First-principles data

NbOI2 in C2/m / rVV10 / unit-cell volume (16 atoms) 440.1 Å³
MoWO5 in Pmc21 / GGA-PBEsol / unit-cell volume (Z = 2) 233.3 Å³ / volume per atom 16.67 Å³
MgCo6P4 in P-6m2 / r²SCAN / unit-cell volume 122.1 Å³ / number of formula units Z 1
ScTiS in P4/nmm / SevenNet-0 (machine-learned potential) / unit-cell volume 107.2 Å³ / number of formula units Z 2
Zr3GeP in Cmcm / PET-OMAD-S (machine-learned potential) / unit-cell volume 391.1 Å³ / number of atoms in the cell 20
Sc2MoC2 in C2/c / MACE-MPA-0 (machine-learned potential) / unit-cell volume 276.0 Å³ / number of atoms in the cell 20 / volume per atom 13.80 Å³
Sn5STe4 in R-3m / MACE-MPA-0 (machine-learned potential) / unit-cell volume (hexagonal axes) 931.8 Å³ / number of formula units Z 3
U2TaC3 in R-3m / BEEF-vdW / unit-cell volume (hexagonal axes) 242.3 Å³ / number of atoms in the cell 18